magnesium metavanadate (MgV₂O₆) (space group C2/m), -3.6% uniaxial strain parallel to [100] by DFT-PBEsol (remark: doubtful: a label or description may not fit the structure that was computed) → E(ε) − E(0) 1.530 meV/atom, uniaxial stress σ (positive in tension) -1.086 GPa